Formula	Symmetry	Functional	Remark	Total magnetic moment [μB per formula unit]
Ca4SnSe2S3	P4/nmm	r²SCAN	-	0.00
tetragonal Ta5Mn4Co	P4/mmm	PBEsol	doubtful; other calculations of this phase find no net moment	1.47
wurtzite lithium bromide	-	r2SCAN+rVV10	-	0.00
rhombohedral barium hexafluoroplumbate(IV)	R-3	r2SCAN+rVV10	-	0.00
monoclinic Fe2Ga	P21/m	HSE06	another spin order may be lower	5.53
VSnS4	Imma	r²SCAN	another spin order may be lower	1.08
orthorhombic caesium hydroxide	Cmc21	PBE	-	0.00
tetragonal Zn5Te4S	I-4	r2SCAN+rVV10	-	0.00
Zr2Ni12P7	P-6	r²SCAN	-	0.00
monoclinic FeAsS4	C2/m	r2SCAN+rVV10+SOC	not the ground state	1.00
Ta3NiH	P42/mmc	r²SCAN	-	0.00
orthorhombic LaSnH	Cmcm	r²SCAN	-	0.00